Computed values

Calculations on CdTe with 40% ZnTe, doped with 10^17.75 cm⁻³ Li, grown at 1000 °C with anion share 1 with our DFT code (r2SCAN) (remark: in holes, at the solubility limit) yield a log₁₀(doping limit/cm⁻³) of 20.48.
Calculations on GaP–GaAs alloy (25% GaAs) doped with Be to 10^18.9 cm⁻³, grown at 800 °C, anion share 0.4 and a hydrogen partial pressure of 10^−1 bar, with a post-growth anneal at 475 °C with HSE (33% exact exchange) defect energies in mass action (remark: in holes, at the solubility limit) yield a log₁₀(doping limit/cm⁻³) of 19.11.
Calculations on SnSe:Li ([Li] = 10^17.5 cm⁻³, growth temperature 700 °C, anion share 1) with VASP (PBEsol with hybrid band edges) (remark: in holes, at the solubility limit) yield a log₁₀(doping limit/cm⁻³) of 20.24.
With our DFT code (r2SCAN), we obtain for SnS:Na ([Na] = 10^19.7 cm⁻³, growth temperature 300 °C, anion share 1) (remark: in holes, at the solubility limit) a log₁₀(doping limit/cm⁻³) of 20.09.
With our DFT code (r2SCAN), we obtain for SnO:Li ([Li] = 10^19.6 cm⁻³, growth temperature 700 °C, anion share 1) (remark: in holes, at the solubility limit) a log₁₀(doping limit/cm⁻³) of 20.23.
Calculations on GaAs, doped with 10^19.6 cm⁻³ Be, grown at 900 °C with anion share 0.62 and 10^−1 bar of hydrogen, annealed at 725 °C with VASP (PBEsol) (remark: in holes, at the solubility limit) yield a log₁₀(doping limit/cm⁻³) of 20.86.
With VASP (PBEsol), we obtain for GaSb:Cd ([Cd] = 10^19 cm⁻³, growth temperature 550 °C, anion share 0.5) (remark: in holes, at the solubility limit) a log₁₀(doping limit/cm⁻³) of 20.18.
With VASP (PBEsol with hybrid band edges), we obtain for Si, doped with 10^20.4 cm⁻³ Ga, grown at 900 °C (remark: in holes, at the solubility limit) a log₁₀(doping limit/cm⁻³) of 19.47.
Calculations on ZnTe:P ([P] = 10^16.75 cm⁻³, growth temperature 700 °C, anion share 0.4) with our DFT code (r2SCAN) (remark: in holes, at the solubility limit) yield a log₁₀(doping limit/cm⁻³) of 19.84.
Calculations on 475 °C-grown Si with 10^17.1/cm³ B doping with VASP (PBEsol with hybrid band edges) (remark: in holes, at the solubility limit) yield a log₁₀(doping limit/cm⁻³) of 17.70.
With our DFT code (r2SCAN), we obtain for WS₂:Nb ([Nb] = 10^20.7 cm⁻³, growth temperature 1100 °C, anion share 0.8) (remark: in holes, at the solubility limit) a log₁₀(doping limit/cm⁻³) of 20.87.
With our DFT code (r2SCAN), we obtain for Cu₂O doped to 10^15 cm⁻³ with nitrogen, grown at 860 °C in 10^0 bar of hydrogen with the anion chemical potential a fraction 1 of the way from the anion-poor to the anion-rich limit, and subsequently annealed at 500 °C (remark: hydrogen from H2 or its compound with the anion, whichever gives it the lower chemical potential; in holes, at the solubility limit) a log₁₀(doping limit/cm⁻³) of 20.23.
With VASP (PBEsol with hybrid band edges), we obtain for AlSb–GaSb alloy (10% GaSb) doped with Ge to 10^19.33 cm⁻³, grown at 700 °C, anion share 0 and a hydrogen partial pressure of 10^−3 bar, with a post-growth anneal at 350 °C (remark: in holes, at the solubility limit) a log₁₀(doping limit/cm⁻³) of 19.24.
With our DFT code (r2SCAN), we obtain for Zn-doped (10^17.6 cm⁻³) AlSb alloyed with 50% GaSb and grown at 500 °C with an anion share of 0.55 (remark: in holes, at the solubility limit) a log₁₀(doping limit/cm⁻³) of 20.42.
With VASP (PBEsol with hybrid band edges), we obtain for GaSb doped to 10^18.6 cm⁻³ with zinc, grown at 400 °C in 10^−1 bar of hydrogen with the anion chemical potential a fraction 1 of the way from the anion-poor to the anion-rich limit, and subsequently annealed at 400 °C (remark: in holes, at the solubility limit) a log₁₀(doping limit/cm⁻³) of 20.21.
With VASP (PBEsol), we obtain for GaP doped to 10^18.3 cm⁻³ with magnesium, grown at 800 °C in 10^−1.5 bar of hydrogen with the anion chemical potential a fraction 0.9 of the way from the anion-poor to the anion-rich limit, and subsequently annealed at 625 °C (remark: in holes, at the solubility limit) a log₁₀(doping limit/cm⁻³) of 18.21.
Calculations on a 4H-SiC crystal grown in hydrogen (10^−1 bar, 2200 °C, anion share 1) with Al incorporated at 10^18.3 cm⁻³ and then heat-treated at 1200 °C with our DFT code (r2SCAN) (remark: hydrogen from H2 or its compound with the anion, whichever gives it the lower chemical potential; in holes, at the solubility limit) yield a log₁₀(doping limit/cm⁻³) of 20.65.
Calculations on As-doped (10^17 cm⁻³) ZnSe alloyed with 11% ZnTe and grown at 800 °C with an anion share of 0.5 with VASP (PBEsol with hybrid band edges) (remark: in holes, at the solubility limit) yield a log₁₀(doping limit/cm⁻³) of 12.35.
With VASP (PBEsol with hybrid band edges), we obtain for Ge with 30% Si, doped with 10^20.35 cm⁻³ Ga, grown at 700 °C (remark: in holes, at the solubility limit) a log₁₀(doping limit/cm⁻³) of 20.19.
Calculations on GaSb with 20% GaAs, doped with 10^15.3 cm⁻³ Zn, grown at 550 °C with anion share 0.42 with our DFT code (r2SCAN) (remark: in holes, at the solubility limit) yield a log₁₀(doping limit/cm⁻³) of 20.55.
With VASP (PBEsol), we obtain for GaSe:Cd ([Cd] = 10^18.25 cm⁻³, growth temperature 650 °C, anion share 1) (remark: in holes, at the solubility limit) a log₁₀(doping limit/cm⁻³) of 17.45.
With our DFT code (r2SCAN), we obtain for MoS₂–WS₂ alloy (50% WS₂) doped with Nb to 10^20.63 cm⁻³, grown at 900 °C, anion share 0.4 and a hydrogen partial pressure of 10^−3.5 bar, with a post-growth anneal at 425 °C (remark: hydrogen from H2 or its compound with the anion, whichever gives it the lower chemical potential; in holes, at the solubility limit) a log₁₀(doping limit/cm⁻³) of 20.46.
Calculations on GaAs–GaP alloy (30% GaP) doped with Be to 10^19.24 cm⁻³, grown at 1000 °C, anion share 0.8 and a hydrogen partial pressure of 10^−2 bar, with a post-growth anneal at 500 °C with our DFT code (r2SCAN) (remark: in holes, at the solubility limit) yield a log₁₀(doping limit/cm⁻³) of 20.30.
With VASP (PBEsol), we obtain for GaAs doped with magnesium (10^18.9 cm⁻³) and tellurium (10^18.8 cm⁻³) and annealed at 475 °C following growth at 1000 °C in 10^−1 bar of hydrogen with anion share 0.65 (remark: in holes, at the solubility limit) a log₁₀(doping limit/cm⁻³) of 20.00.